DFT results

crystal & space group & system & theory & surface electron affinity [eV] \\
\hline
tetragonal Cu$_{2}$InGaTe$_{4}$ (101) & I-4 & Cu termination above Te, from the bulk band edges & r²SCAN+rVV10 & 4.14 \\